Sc2Hf2O7 (#227) was studied in DFT-PBEsol, where its bulk elastic modulus equals 178 GPa.

Within evGW@r²SCAN, RbCsSc2S4 (P-6m2) is found to have a calculated Eg of 4.03 eV.

Fm-3m K2Te(111) on Fm-3m Rb2Se(111) was studied in r²SCAN+rVV10 with HSE06 band edges, where its valence band step from Rb2Se to K2Te equals 0.265 eV and its conduction band step from Rb2Se to K2Te equals 0.415 eV.

Within DFT-r2SCAN, Li2PtTeO6 (#34) is found to have an O 2p electron count per atom (filled states) of 5.0 and a centre of gravity of the occupied O 2p states with respect to the top of the valence band of -3.52 eV.